Calculated properties

- rhombohedral Co4 Ga1 Ti3 (R-3m, no. 166): r²SCAN unit cell volume (hexagonal axes) 307.0 Å³, number of atoms in the cell 24
- cubic BaF2 (Fm-3m): PBE+D3 unit cell volume 244.2 Å³, number of formula units Z 4, volume per atom 20.35 Å³
- tetragonal Ge2 Li1 Mg2 Pt2 (P-4m2, no. 115): GGA-PBEsol unit cell volume (7 atoms) 114.1 Å³
- ZrGeO4 (I41md): r²SCAN unit cell volume 266.9 Å³, number of formula units Z 4, volume per atom 11.12 Å³
- PtSi (P213): PET-OMAD-S (machine-learned potential) unit cell volume (Z = 4) 117.0 Å³
- cubic Ag1 Ni4 Sc1 (F-43m, no. 216): r²SCAN unit cell volume (Z = 4) 310.1 Å³
- monoclinic Ge1 Ni2 Pt4 Si5 (Pm, no. 6): GGA-PBE unit cell volume 169.9 Å³, number of formula units Z 1
- YAG (Y3Al5O12) (Ia-3d): revPBE+D3 unit cell volume 1739 Å³, number of formula units Z 8
- Ag8SnSe6 (Pmn21): r2SCAN+D4 (remark: it relaxed far from the starting structure) unit cell volume 681.9 Å³, number of formula units Z 2, volume per atom 22.73 Å³
- Au2InSnBi2 (R3m): GGA-PBEsol unit cell volume (hexagonal axes) 471.4 Å³, number of atoms in the cell 18, volume per atom 26.19 Å³
- D022 tantalum trialuminide: r²SCAN unit cell volume (8 atoms) 124.8 Å³, volume per atom 15.60 Å³
- monoclinic Hf2 O8 Ti1 W1 (C2/m, no. 12): GGA-PBE unit cell volume (24 atoms) 288.4 Å³